Task: estimate the r2SCAN+rVV10 result for CuCrAs2S6(001) surface (space group C2).
Answer: VBM depth below vacuum 5.66 eV